{"compound": "AcFePuO6", "space_group": "P312", "method": "r²SCAN+U", "E_hull [meV per atom]": 104, "theoretical density [g cm⁻³]": 7.60}